TeO3 (R-3c, #167); r²SCAN+rVV10 (remark: or more); electrons' distance to the next band at their edge 5.00 eV